When PtAs2(110) [Pa-3] on a ScAlN2(010) [Pmc2_1] [wurtzite (10-10)] substrate is calculated with r²SCAN+rVV10 with HSE06 band edges, the VBM of the film relative to the substrate is 1.96 eV.
When GdScO3 (space group Pnma) (+2% uniaxial strain along [100]) is calculated with hybrid DFT (HSE06), the lowest ω_opt(Γ) (< 0 if imaginary) is 82.66 cm^-1.
When tetragonal potassium silver titanium sulfide (K2Ag2TiS4) (space group P4_2/mcm) is calculated with r²SCAN+rVV10 shifted to the HSE06 gap, the theoretical excess of the optical onset over the energy gap is 0.49 eV, the E_onset (direct absorption, α = 10/μm) is 3.46 eV, the coefficient of direct absorption for 589 nm light is 0.00 per μm and the maximum theoretical PV efficiency for a 0.5-micrometer-thick absorber (direct absorption only) is 5.8 %.
When PdCu4Ag (space group F-43m) (on the lattice of PdCu4In) is calculated with rMS-RPBEl, the DOS near EF (about ±0.2 eV) is 0.412 states/eV per atom.
We ran hybrid DFT (HSE06) on trigonal barium silver sulfide (BaAg2S2) (space group P-3m1) and found that its theoretical bandgap energy is 2.06 eV.
We ran DFT (r2SCAN) on the (110) face of orthorhombic scandium titanium oxide (Sc2TiO5) (space group Cmc2_1) (terminated by 2 O, with O beneath, from the bulk band edges) and found that its valence band maximum below the vacuum level is 6.70 eV.
We ran r²SCAN with spin–orbit coupling on cubic rubidium bismuth selenide (Rb3BiSe3) (space group P2_13) and found that its valence-band spin splitting is 17 meV, its spin-splitting energy ΔE (CB) is 6 meV and its conduction-band spin-splitting coefficient α is 0.12 eV Å.
When interstitial hydrogen next to silver substituting for zinc in ZnO (zinc(II) oxide) is calculated with PBE0, the complex binding energy for (Ag_{Zn}–H_{i})[1+] from Ag_{Zn}[0] + H_{i}[1+] (> 0 is attractive) is 0.63 eV and the complex binding energy for (Ag_{Zn}–H_{i})[0] from Ag_{Zn}[1−] + H_{i}[1+] (> 0 is attractive) is 1.19 eV.
When rhombohedral thallium silver indium bromide (TlAg2InBr6) (space group R3) is calculated with r²SCAN+rVV10 shifted to the HSE06 gap, the E_onset (direct absorption, α = 1/μm) is 2.99 eV, the theoretical excess of the optical onset over the energy gap is 0.32 eV, the E_onset (direct absorption, α = 10/μm) is 3.58 eV, the coefficient of direct absorption for 589 nm light is 0.00 per μm and the maximum theoretical PV efficiency for a 0.5-micrometer-thick absorber (direct absorption only) is 4.3 %.
We ran r²SCAN with spin–orbit coupling on electrons in orthorhombic SrAl2S4 (strontium thioaluminate) (space group Fddd) and found that its absolute Seebeck coefficient S(T = 300 K) at doping level N = 1e+18 cm⁻³ is -480 μV K⁻¹, its absolute Seebeck coefficient S(T = 300 K) at doping level N = 1e+19 cm⁻³ is -286 μV K⁻¹, its absolute Seebeck coefficient S(T = 300 K) at doping level N = 1e+20 cm⁻³ is -129 μV K⁻¹ and its absolute Seebeck coefficient S(T = 300 K) at doping level N = 1e+21 cm⁻³ is -35 μV K⁻¹.
We ran DFT-PBEsol on tetragonal TaMnNi2 intermetallic (space group I4/mmm) (constrained to the TaMnPt2 lattice) and found that its magnetic moment is 0.69 μB/atom.
When the Co2FeAl(110) [Fm-3m]/Bi2In4S9(001) [P2_1/m] interface is calculated with r²SCAN+rVV10 with HSE06 band edges (remark: this method failed a lab check: a barrier's change between two metals on one substrate), the Schottky barrier height for holes is 1.82 eV.
When non-crystalline Hf0.56Si0.29Sc0.15O1.925 is calculated with r²SCAN+rVV10 (remark: a learned potential made the glass), the high-frequency dielectric constant is 3.63 and the static dielectric constant (electronic + ionic) is 13.8.
When rhombohedral tantalum niobium vanadium oxide (TaNbV2O6) (space group R3) (without spin polarization) is calculated with DFT (r2SCAN), the V/N is 10.6 Å³/atom.
As measured, unstrained BaTiO3 (orthorhombic, Amm2) has a refractive index of 2.395 (at 589 nm, least principal value). When orthorhombic perovskite barium titanium oxide ([100], [001] shear strain component = +2.25%) is calculated with HSE06+BSE, the lowest direct exciton binding energy is 0.526 eV, the first bright exciton energy EX is 3.836 eV and the n_BSE(589 nm) is 2.396.
When tetragonal Rb2PdCl4 (rubidium tetrachloropalladate) (space group P4/mmm) is calculated with r²SCAN+rVV10, the mean Rb Bader volume is 26.7 Å3, the mean Pd Bader volume is 22.2 Å3 and the mean Cl Bader volume is 31.3 Å3.
When cubic cesium potassium bromide (CsKBr2) (space group Fm-3m) is calculated with mTASK, the electron band mass is 0.68 m_e.
When the 2D heterostructure In2Se3-tet/MoSi2N4 is calculated with r²SCAN+rVV10 with HSE06 band edges (remark: this method failed a lab check: barrier for holes), the VBM of the bottom layer relative to the top layer is -0.502 eV.
We ran hybrid DFT (HSE06) on YNi4Sn (space group Cmmm) and found that its lowest ω_opt(Γ) (< 0 if imaginary) is 81.27 cm^-1.
When tetragonal copper manganese iodide (Cu2MnI4) (space group I-42m) is calculated with r²SCAN+U, the largest local moment is 4.53 μ_B, the magnetisation μ0M is 0.00 T and the min(E_non-FM) − EFM is -1 meV per magnetic atom.
When C-type InP3O9 (space group Cc) is calculated with DFT (r2SCAN), the hydrostatic bulk modulus is 49.9 GPa.
We ran r²SCAN+rVV10 on triclinic C17H18N2OS (space group P-1) and found that its S NQCC (absolute value) is 33.8 MHz and its highest NQR transition frequency for S is 18.8 MHz.
When a NiAl(110) coating on SiC(110) (zinc blende structure) is calculated with r²SCAN+rVV10, the interfacial separation is 1.80 Å.
When La2SSe2 (space group C2/m) is calculated with DFT (r2SCAN), the V/N is 33.7 Å³/atom.
We ran DFT (r2SCAN) on tetragonal tin silicide (SnSi7) (space group I-42m) ((001) biaxial strain, ε = -1%) and found that its strain energy is 2.251 meV per atom and its average in-plane stress (tensile positive) is -1.684 GPa.
When Zn2Hg4Se5Te (space group P3m1) (+1% biaxial strain in the (10-10) plane) is calculated with DFT (r2SCAN), the lowest ω_opt(Γ) (< 0 if imaginary) is 17.00 cm^-1.
We ran DFT (r2SCAN) on tetragonal lanthanum magnesium germanide (LaMg2Ge) (space group P4/mmm) and found that its Mg NQCC (absolute value) is 5.06 MHz, its highest NQR transition frequency for Mg is 1.50 MHz, its Ge-site Vzz is 15.3 ×10²¹ V/m², its EFG asymmetry parameter η at the Ge site is 0.00, its Ge NQCC (absolute value) is 72.3 MHz and its highest NQR transition frequency for Ge is 12.1 MHz.
We ran DFT (r2SCAN) on cubic titanium aluminum carbide (Ti6Al2C) (space group Fm-3m) and found that its normalized volume derivative of the magnetic moment, (V/M)(dM/dV) is 1.77 and its hydrostatic bulk modulus is 133 GPa.
When C16H14Cl2N4OZn (space group P-1) is calculated with r²SCAN+rVV10, the m*_DOS (electrons) is 4.9 m_e, the effective density of states in the conduction band at 300 K is 2.7e+20 per cm³, the energy of the next conduction band above the lowest one is 0.14 eV, the hole mass is 22 m_e, the DOS effective mass m*_DOS (holes) is 10 m_e and the valence band effective density of states Nv at 300 K is 8.1e+20 per cm³.
When Fe(111) [Im-3m]/Cs2TeCl6(111) [Fm-3m] is calculated with r²SCAN+rVV10 (remark: this method failed a lab check: work of separation), the work of separation is 1.30 J m-2.
When cubic manganese indium oxide (Mn2In2O7) (space group Fd-3m) (ion: H, by: interstitial, directions: 3) is calculated with a search for hops corrected in HSE06 (with a learned potential, which alone relaxed some or all structures), the 3D migration barrier of interstitial H (HSE06) is 0.53 eV.
We ran r²SCAN+U on triclinic manganese iron gallium oxide (Mn2FeGaO6) (space group P1) (at T = 300 K) and found that its 50% quantile of the κL-weighted phonon frequency distribution is 85 cm^-1 and its 90% quantile of the κL-weighted phonon frequency distribution is 231 cm^-1.